First-principles data

r²SCAN+U+rVV10 predicts that K2WOF6 (space group Cm) has a net moment of 0.00 μB per formula unit.
r²SCAN predicts that trigonal Cr2Ni2O7Rb2 (space group P-31m, No. 162) has a net moment of 0.00 μB per formula unit.
LDA (VWN) gives rhombohedral CrCsSe2 (space group R-3m, No. 166) (remark: other calculations of this phase find no net moment) a total spin moment of 3.0 μB/formula unit.
r²SCAN gives monoclinic CrPd16Si15 (space group Cm, No. 8) a magnetic moment per formula unit of 0.00 μB.
PBEsol predicts that tetragonal CrLaNdO4 (space group I4mm, No. 107) (remark: another spin order may be lower) has a magnetic moment per formula unit of 7.00 μB.
r²SCAN+U gives monoclinic BaK2O16P4V2 (space group C2/m, No. 12) (remark: the magnetic order is undecided) a magnetic moment per formula unit of 0.00 μB.
HSE06 gives Ca7MgV8O16 (space group C2/m) a total magnetic moment of 0.00 μB/formula unit.
r²SCAN+U gives monoclinic CrLu2MnO7 (space group C2, No. 5) a magnetic moment of 5.00 μB per formula unit.